V$_{2}$RuSi (P4$_{1}$22, No. 91), spin-orbit: if heavy by isotropic Eliashberg theory in r2SCAN → T$_{c}$ (iso. Eliashberg, r2SCAN, incl. any SOC correction) 1.8 K